Computed values

Within MACE-MPA-0+D3(BJ) (machine-learned potential), BiSbSeTe₂ (space group Pm) is found to have a unit-cell volume (10 atoms) of 311.4 Å³.
V₃AsN (space group Cmcm) was studied in r2SCAN meta-GGA, where its unit-cell volume (Z = 4) equals 242.6 Å³.
Within PET-OMAD-S+D3(BJ) (machine-learned potential), In₃AlP₃As (space group Amm2) is found to have a unit-cell volume of 384.4 Å³ and a number of formula units Z of 2.
Within PBE+U, Li₂EuSmSi₃ (space group Cmcm) is found to have a unit-cell volume of 565.9 Å³, a number of atoms in the cell of 28 and a volume per atom of 20.21 Å³.